Calculated properties

crystal; space group; method; remark; result
SnGeTe2; R3m; HSE06+D3; -; "unit-cell volume (hexagonal axes) 351.2 Å³; number of formula units Z 3"
MgCdO2; Pna21; r²SCAN; -; "unit-cell volume 221.6 Å³; number of formula units Z 4; volume per atom 13.85 Å³"
Sb2OSSe; C2/m; r2SCAN+D3(BJ)-ATM; -; "unit-cell volume 460.2 Å³; number of formula units Z 4"
Mg2Si5N8; Pmn2_1; r²SCAN; -; "unit-cell volume 360.6 Å³; number of atoms in the cell 30"
Fr3CeF6; C2/m; r2SCAN+U; -; "unit-cell volume (20 atoms) 530.4 Å³; volume per atom 26.52 Å³"
RuRh2Pd; P4/mmm; SCAN; -; "unit-cell volume 55.24 Å³; number of formula units Z 1"
ZrTiCu2; Pmma; EAM (force field); doubtful: it relaxed to a cell whose proportions differ from the given one's by over 8%; "unit-cell volume 123.6 Å³; number of formula units Z 2; volume per atom 15.46 Å³"
Nb3W; Pm-3n; HISS; -; unit-cell volume (8 atoms) 140.6 Å³